Crystal  Method  Lowest optical vibration at Γ [cm⁻¹]
distorted infinite-layer CaFeO2  DFT (r2SCAN)  93
orthorhombic LiO2  DFT (r2SCAN)  158